Simulation summary

r²SCAN+rVV10 run on Rb2AsI5 (I4mm, #107) finished: electrons per atom (filled shells, Rb 4p) = 6.0, band centre from the valence band top (filled shells, Rb 4p) = -10.23 eV, electrons per atom (filled shells, As 4s) = 1.9, band centre from the valence band top (filled shells, As 4s) = -10.08 eV, electrons per atom (filled shells, As 4p) = 2.7, electrons per atom (filled shells, I 5p) = 5.4
r²SCAN+U run on Li6MnV3(PO4)6 (P1, #1) finished: electrons per atom (filled shells, Mn 3d) = 5.2, band centre from the valence band top (filled shells, Mn 3d) = -2.42 eV, electrons per atom (filled shells, V 3d) = 3.0, band centre from the valence band top (filled shells, V 3d) = -3.04 eV, electrons per atom (filled shells, P 3p) = 1.0, band centre from the valence band top (filled shells, P 3p) = -6.72 eV
r²SCAN+rVV10 run on Y3BiSe6 (P2_1/m, #11) finished: electrons per atom (filled shells, Y 4d) = 1.7, electrons per atom (filled shells, Bi 6s) = 2.0, band centre from the valence band top (filled shells, Bi 6s) = -10.32 eV, electrons per atom (filled shells, Bi 6p) = 2.2, electrons per atom (filled shells, Se 4p) = 4.7, band centre from the valence band top (filled shells, Se 4p) = -1.91 eV
r2SCAN run on Tl2C2O4 (P2_1/c, #14) finished: electrons per atom (filled shells, Tl 6s) = 1.8, band centre from the valence band top (filled shells, Tl 6s) = -2.99 eV, electrons per atom (filled shells, Tl 6p) = 0.6, band centre from the valence band top (filled shells, Tl 6p) = -3.43 eV, electrons per atom (filled shells, C 2p) = 1.9, band centre from the valence band top (filled shells, C 2p) = -6.69 eV
r2SCAN run on Zr3Rh2AuZn3 (P-62m, #189) finished: electrons per atom (filled shells, Zr 4d) = 3.2, band centre from the Fermi level (filled shells, Zr 4d) = -2.29 eV, electrons per atom (filled shells, Rh 4d) = 8.4, band centre from the Fermi level (filled shells, Rh 4d) = -2.95 eV, electrons per atom (filled shells, Au 5d) = 9.7, band centre from the Fermi level (filled shells, Au 5d) = -5.33 eV
r2SCAN run on Y2Co2Zn (P4/mbm, #127) finished: electrons per atom (filled shells, Y 4d) = 2.3, band centre from the Fermi level (filled shells, Y 4d) = -2.07 eV, electrons per atom (filled shells, Co 3d) = 7.9, band centre from the Fermi level (filled shells, Co 3d) = -2.06 eV, electrons per atom (filled shells, Zn 3d) = 9.9, band centre from the Fermi level (filled shells, Zn 3d) = -7.13 eV
r²SCAN+rVV10 run on AgAuCl4 (C2/c) finished: electrons per atom (filled shells, Ag 4d) = 9.9, band centre from the valence band top (filled shells, Ag 4d) = -1.69 eV, electrons per atom (filled shells, Au 5d) = 9.0, band centre from the valence band top (filled shells, Au 5d) = -4.50 eV, electrons per atom (filled shells, Cl 3p) = 5.4, band centre from the valence band top (filled shells, Cl 3p) = -2.91 eV
r2SCAN run on Ba2Au4Ga3Si (P-4m2, #115) finished: electrons per atom (filled shells, Ga 4p) = 2.5, band centre from the Fermi level (filled shells, Ga 4p) = -2.95 eV, electrons per atom (filled shells, Si 3p) = 3.1, band centre from the Fermi level (filled shells, Si 3p) = -3.03 eV
r2SCAN run on perovskite-type LuRh3B finished: electrons per atom (filled shells, Lu 5d) = 1.9, band centre from the Fermi level (filled shells, Lu 5d) = -2.72 eV, electrons per atom (filled shells, Lu 4f) = 14, band centre from the Fermi level (filled shells, Lu 4f) = -4.09 eV, electrons per atom (filled shells, Rh 4d) = 8.3, band centre from the Fermi level (filled shells, Rh 4d) = -2.64 eV
r²SCAN+U+rVV10 run on orthominasragrite (VO(SO4)·5H2O) finished: electrons per atom (filled shells, O 2p) = 4.9, band centre from the valence band top (filled shells, O 2p) = -4.18 eV
r2SCAN run on La3Rh4Ga4 (C2/m) finished: electrons per atom (filled shells, La 5d) = 2.0, band centre from the Fermi level (filled shells, La 5d) = -2.42 eV, electrons per atom (filled shells, La 4f) = 0.2, band centre from the Fermi level (filled shells, La 4f) = -1.70 eV, electrons per atom (filled shells, Rh 4d) = 8.4, band centre from the Fermi level (filled shells, Rh 4d) = -2.39 eV
r2SCAN run on ThMgSn (I4/mmm, #139) finished: electrons per atom (filled shells, Th 6d) = 3.1, band centre from the Fermi level (filled shells, Th 6d) = -1.88 eV, electrons per atom (filled shells, Th 5f) = 0.4, band centre from the Fermi level (filled shells, Th 5f) = -1.31 eV, electrons per atom (filled shells, Sn 5s) = 1.4, band centre from the Fermi level (filled shells, Sn 5s) = -7.65 eV